| Compound | Space group | Case | Method | Remark | Result |
|---|---|---|---|---|---|
| Gd₀.₈₇₅Y₀.₁₂₅TiO₃ | Pnma | random substitutional alloy | r2SCAN+U | - | mean sizes of spin moments in atomic spheres (Gd) 6.82 μB; mean sizes of spin moments in atomic spheres (Ti) 0.67 μB |
| Y₇InO₁₂ | Pm | - | AK13 | - | mean electronic relative permittivity 4.403; long-wavelength refractive index (mean over directions) 2.098 |
| Zn₇Al | I4/mmm | - | r2SCAN | - | mean Bader charge (Zn) -0.11 e; mean Bader charge (Al) 0.75 e |
| Cs2VI5 | Fmm2 | - | r2SCAN+U+rVV10 | - | energy above hull 62 meV/atom; density 4.20 g/cm³; formation energy with spin-orbit coupling -1.147 eV/atom |
| LaAuGa₃ | Cmcm | - | r2SCAN | - | states at Fermi level with spin-orbit coupling 0.36 per eV per atom |
| CaNF | C2/m | - | r2SCAN shifted to the HSE06 gap | - | refractive index at long wavelengths 1.82; electronic permittivity 3.33; refractive index at 589 nm 2.04; birefringence at long wavelengths 0.261; birefringence at 589 nm 0.512; onset of direct absorption at 1 per μm 2.22 eV |
| barium zinc oxide | P3₁21 | V_O× center, under oxygen-rich conditions | HSE06 | - | formation energy 4.49 eV |
| tetragonal TiAl (101) on top of hexagonal AlN (112̄0) | - | - | r2SCAN+rVV10 | this method failed a lab check: work of separation | work of separation 2.28 J/m² |
| Fe₆Cu₃PdNi₂ | P4/mmm | - | PBEsol | - | density 9.042 g/cm³; mean distance to the nearest neighbour 2.500 Å; lattice constant a 2.526 Å; mean distance from the Cu site to its 12 nearest neighbours 2.533 Å |
| Ca₂TiO₄ | Fddd | - | r2SCAN | - | highest polar longitudinal frequency 821 cm-1 |
| CuAg₉ | Pmmm | - | r2SCAN | - | permittivity at 633 nm (ε1) -16; permittivity at 633 nm (ε2) 1.4 |
| Cd4TeSeS2 | I-42m | - | GW (G₀W₀@HSE06) | - | calculated band gap 2.04 eV |
| SnSeTe | P2₁/m | - | rev-vdW-DF2 | - | density of states within about 0.2 eV of the Fermi level 0.150 states/eV per atom |
| Pb₄Sn₂S₃Se₃ | Cm | - | r2SCAN | - | formation energy -0.59 eV per atom |
| W2CrTe4Se2 | P3m1 | no spin | rev-vdW-DF2 | - | calculated band gap 0.00 eV |
| α-quartz germanium oxide | - | Cl diffusing interstitially, q=+1 | r2SCAN | - | migration barrier (along [0 0 1]) 0.95 eV; upper bound on the migration barrier (in all three dimensions) 1.44 eV |